Computed values

| Compound | Symmetry | Case | Functional | Remark | Result |
|---|---|---|---|---|---|
| La3O3Sb | C2/m, monoclinic | F_O center, site 4i at 0.31 0 0.59 | HSE06 | - | transition level ε(1+/0) measured from the VBM 0.72 eV; donor ionization energy (1+/0) 0.58 eV; acceptor ionization energy (0/1-) 0.91 eV; transition level ε(0/1-) measured down from the CBM 0.39 eV |
| BGO (bismuth germanate) | - | F_O center | HSE06 | further charges may be stable | transition level ε(1+/1-) measured from the VBM 3.22 eV; transition level ε(1+/1-) measured down from the CBM 1.74 eV |
| amorphous La2O3 | - | Ga_La center, mean over sites | HSE06 | this method failed its lab check; a learned potential made the glass | acceptor ionization energy (0/1-) 4.14 eV; transition level ε(0/1-) measured down from the CBM 0.64 eV; transition level ε(1-/2-) measured from the VBM 3.01 eV; transition level ε(1-/2-) measured down from the CBM 1.77 eV; transition level ε(0/2-) measured from the VBM 3.57 eV; transition level ε(0/2-) measured down from the CBM 1.20 eV |
| Bi2Te3 (bismuth telluride) | C2/m, monoclinic | Bi_Te center, site 4i at 0.43 0 0.14 | HSE06 | - | transition level ε(1+/0) measured from the VBM 0.54 eV; donor ionization energy (1+/0) 0.00 eV |
| La2O9SiTi2 | C2/m, monoclinic | V_La center, site 4i at 0.11 0 0.69 | DD-RSH-CAM | - | transition level ε(2+/1+) measured from the VBM 2.32 eV; transition level ε(2+/1+) measured down from the CBM 3.22 eV; transition level ε(1+/0) measured from the VBM 2.33 eV; donor ionization energy (1+/0) 3.21 eV; acceptor ionization energy (0/1-) 2.43 eV; transition level ε(0/1-) measured down from the CBM 3.10 eV |
| gamma-GaSe | R3m | F on Se's site, site 3a at 0 0 0.29 | DD-RSH-CAM | - | transition level ε(1+/0) measured from the VBM 0.99 eV; donor ionization energy (1+/0) 1.16 eV; acceptor ionization energy (0/1-) 1.15 eV; transition level ε(0/1-) measured down from the CBM 1.00 eV |
| Ag2O9Ti4 | C2/m, monoclinic | H_i center | r2SCAN with HSE06 band edges | - | transition level ε(1+/0) measured from the VBM 2.54 eV; donor ionization energy (1+/0) 0.63 eV |
| GaIn7P8 | F-43m, cubic | Sn_In center, site 4a at 0 0 0 | r2SCAN+rVV10 with HSE06 band edges | - | transition level ε(1+/0) measured from the VBM 1.40 eV; donor ionization energy (1+/0) 0.01 eV |
| 2H-copper indium oxide | P63/mmc, hexagonal | V_In center | HSE06 | - | transition level ε(2-/3-) measured from the VBM 1.20 eV; transition level ε(2-/3-) measured down from the CBM 0.48 eV |
| CaMg3GeN4 | Cm | interstitial H | r2SCAN with HSE06 band edges | further charges may be stable | transition level ε(1+/1-) measured from the VBM 2.03 eV; transition level ε(1+/1-) measured down from the CBM 0.29 eV |
| alpha-Mg2V2O7 | P21/c | interstitial H | DD-RSH-CAM | - | transition level ε(1+/0) measured from the VBM 2.72 eV; donor ionization energy (1+/0) 3.95 eV |
| Cu2S2SiTe2Zn | C2, monoclinic | V_Cu center | r2SCAN with HSE06 band edges | - | acceptor ionization energy (0/1-) 0.08 eV; transition level ε(0/1-) measured down from the CBM 1.70 eV |
| HfZrO4 (HZO) | Pc, monoclinic | nearest-neighbor Y_Hf–La_Zr pair, an ordered alloy | PBE0 | the host may rearrange around La_Zr–Y_Hf(+1) | transition level ε(1+/0) measured from the VBM 1.03 eV |
| LaO12Sb5 | R-3m, rhombohedral | V_Sb center, site 6c at 0 0 0.35 | HSE06 | further charges may be stable | transition level ε(2+/1+) measured from the VBM 0.41 eV; transition level ε(2+/1+) measured down from the CBM 4.29 eV; transition level ε(1+/1-) measured from the VBM 1.90 eV; transition level ε(1+/1-) measured down from the CBM 2.80 eV; transition level ε(1-/3-) measured from the VBM 2.33 eV; transition level ε(1-/3-) measured down from the CBM 2.37 eV |
| BaHf2O5 | C2/m, monoclinic | K_Ba center, site 2a at 0 0 0 | HSE06 | further charges may be stable | transition level ε(1+/0) measured from the VBM 0.50 eV; donor ionization energy (1+/0) 4.61 eV; acceptor ionization energy (0/1-) 0.69 eV; transition level ε(0/1-) measured down from the CBM 4.42 eV |
| Ba2F4O3W | Cc, monoclinic | O_F center, site 4a at 0.19 0.08 0.89 | HSE06 | - | transition level ε(2+/1+) measured from the VBM 0.80 eV; transition level ε(2+/1+) measured down from the CBM 4.49 eV; transition level ε(1+/0) measured from the VBM 1.98 eV; donor ionization energy (1+/0) 3.31 eV; acceptor ionization energy (0/1-) 2.09 eV; transition level ε(0/1-) measured down from the CBM 3.20 eV |